Simulation summary

formula, space group, theory, result
A15 AuZr3, -, HSEsol, cell volume 162.4 Å³; number of atoms in the cell 8
Ni2RuPtSi4, Pm, r2SCAN, cell volume (8 atoms) 105.5 Å³
CoNiSi4, R-3m, MACE-MPA-0 (machine-learned potential), "cell volume (hexagonal axes, 18 atoms) 236.5 Å³"
rock-salt BaTe, -, r2SCAN+D3(BJ), cell volume 346.1 Å³; number of atoms in the cell 8